Simulation summary

AuSr2Si in P21/m, No. 11
functional: DFT-r2SCAN
C11: 65.9 GPa
C12: 22.3 GPa
C13: 29.1 GPa
C22: 99.9 GPa
C23: 24.8 GPa
C33: 64.3 GPa

AlPt2Pd6 in C2/m, No. 12
functional: DFT-r2SCAN
Pd 4d projected DOS at the Fermi level (states/eV per Pd atom): 1.05
Pt 5d projected DOS at the Fermi level (states/eV per Pt atom): 1.79
Al 3p projected DOS at the Fermi level (states/eV per Al atom): 0.17

Ga3AgBa2Ge4 in P-4m2, No. 115
functional: DFT-r2SCAN
ε″ (interband, 3 eV): 19
ε″ (interband, 5 eV): 6.6

PtLa2As in Cmcm, No. 63
functional: r²SCAN+rVV10
avg. Bader vol. (La): 22.4 Å^3
avg. Bader vol. (Pt): 30.3 Å^3
avg. Bader vol. (As): 33.7 Å^3

Gd2CaB10O19 in C2, No. 5
functional: r²SCAN shifted to the HSE06 gap
direct absorption onset at α = 1 μm⁻¹: 7.34 eV
computed onset energy in excess of the band gap E_g: 0.07 eV
direct absorption onset at α = 10 μm⁻¹: 9.40 eV
589 nm absorption coefficient due to k-conserving transitions: 0.00 per μm
η_max of an ideal 0.5 μm thick solar cell (direct transitions only): 0.0 %

ordered Ba0.75Sr0.25TiO3 in I4mm, No. 107, electrons as charge carriers
functional: r²SCAN with spin–orbit coupling
thermopower S with 1e+18 carriers/cm³ at 300 K: -531 μV/K
thermopower S with 1e+19 carriers/cm³ at 300 K: -335 μV/K
thermopower S with 1e+20 carriers/cm³ at 300 K: -158 μV/K
thermopower S with 1e+21 carriers/cm³ at 300 K: -34 μV/K

hexagonal BN(0001) covered by cubic MgS(100)
functional: r²SCAN+rVV10 with HSE06 band edges
valence band lineup (film measured from the substrate): 0.89 eV
conduction band lineup (film measured from the substrate): -0.80 eV

CsMg2GaSe4 in I-42m
functional: DFT-PBEsol
remark: without LO-TO splitting
ω_max(Γ): 249 cm⁻¹

C7H5IO2 in P21, at 3 GPa
functional: rVV10
computed lowest direct band-gap energy E_dir: 1.751 eV

ordered CaHf0.5Zr0.5N2 in P2/m, No. 10, at a temperature of 600 K
functional: DFT-r2SCAN
lattice heat conductivity: 4.5 W m-1 K-1
isotopically pure lattice thermal conductivity: 4.5 W m-1 K-1
lattice contribution to the thermal conductivity with 100 nm grains: 3.6 W m-1 K-1
lattice thermal diffusivity α_L: 1.5 mm²/s
volumetric heat capacity at constant volume: 2.96 MJ/(m³ K)
heat-capacity-weighted anharmonic linewidth (% of frequency): 5.3

ScCuTeO6 in P42nm, No. 102
functional: DFT-HSE06
computed bandgap: 1.9 eV

C6H8N12Zn in P-1
functional: r²SCAN+rVV10 shifted to the HSE06 gap
long-wavelength refractive index: 1.76
high-frequency relative permittivity: 3.10
n at 589 nm: 1.79
birefringence Δn at long wavelengths: 0.329
birefringence (λ = 589 nm): 0.360
Abbe number: 32